GGA-PBEsol run on Cs2YbCl4 [I4/mmm] finished: unit cell volume = 481.1 Å³, number of formula units Z = 2
HSE12+SOC run on Y6Au4AlGa [I4/mmm] finished: unit cell volume = 555.2 Å³, number of formula units Z = 2, volume per atom = 23.13 Å³
PBE+D3(BJ) run on Ni3TeP3Cl3 [R3] finished: unit cell volume (hexagonal axes) = 589.0 Å³, number of atoms in the cell = 30
PET-OMat-S (machine-learned potential) run on Li4NiPdAs4 [C2/m] finished: unit cell volume (20 atoms) = 353.6 Å³
GGA-PBEsol run on Ba2TaSnO6 [Fm-3m] finished: unit cell volume (Z = 4) = 596.8 Å³
rSCAN run on BaSrIn [F-43m] finished: cell volume V (Z = 4) = 572.1 Å³, volume per atom = 47.67 Å³
r2SCAN+U run on Li3Ni2O2F3 [I4/mmm] finished: volume of the unit cell (20 atoms) = 172.6 Å³
GGA-PBEsol run on FrRbNa2OBr2 [I4mm] finished: cell volume V (14 atoms) = 413.2 Å³
r2SCAN+U run on KNaPuCl6 [P-31c] finished: unit cell volume (Z = 2) = 572.4 Å³
GGA-PBE run on LiCr2InF8 [I422] finished: unit cell volume (Z = 2) = 292.3 Å³, volume per atom = 12.18 Å³
PET-OMAD-S (machine-learned potential) run on Li9Bi2Sb [Immm] finished: volume of the conventional unit cell = 430.3 Å³, number of atoms in the cell = 24
MACE-MPA-0+D3(BJ) (machine-learned potential) run on high-temperature clinoenstatite (MgSiO3) finished: unit cell volume (40 atoms) = 435.3 Å³
r2SCAN-L run on zinc-blende MgTe finished: unit cell volume (8 atoms) = 266.0 Å³
GGA-PBEsol run on CdCu3S2Se2 [P3m1] finished: conventional cell volume (Z = 1) = 160.9 Å³, volume per atom = 20.11 Å³
r²SCAN run on ordered Sr0.5Ca0.5Au [Pmma] finished: cell volume = 219.2 Å³, number of atoms in the cell = 8
GGA-PBEsol run on PdTl2Cl6 [Fm-3m] finished: cell volume V = 901.2 Å³, number of atoms in the cell = 36
r2SCAN+rVV10 run on K2OsO2(OH)4 [I4/mmm] finished: unit cell volume = 268.1 Å³, number of atoms in the cell = 26
r2SCAN+rVV10 run on Cs2PtF6 [P-3m1] finished: unit cell volume = 161.4 Å³, number of atoms in the cell = 9, volume per atom = 17.93 Å³
LDA run on ordered PtTe0.75S0.25 [I-42m] finished: conventional cell volume (16 atoms) = 378.0 Å³
HSE06+D3 run on CuC3NH4I [P-1] finished: volume of the unit cell (20 atoms) = 255.5 Å³
GGA-PBEsol run on Pb2HfRuO6 [Fm-3m] finished: volume of the unit cell (Z = 4) = 516.6 Å³, volume per atom = 12.91 Å³
PET-OMat-S (machine-learned potential) run on CaScRh2 [P4/mmm] finished: unit cell volume (4 atoms) = 73.71 Å³, volume per atom = 18.43 Å³
PW91 run on PbVCSn [P3m1] finished: cell volume V (4 atoms) = 85.44 Å³
r2SCAN+D3(BJ) run on OsO4 [I-42m] finished: conventional cell volume (Z = 2) = 153.7 Å³